Computed values

[r2SCAN] Co2Si-type Ni₂Ge: phonon-limited resistivity at 300 K along the most conductive direction (r2SCAN) = 21.22 micro-ohm cm